Simulation summary

With r²SCAN, we obtain for Mg3RhCu2 in P4/mmm a volume of the conventional unit cell (6 atoms) of 90.40 Å³.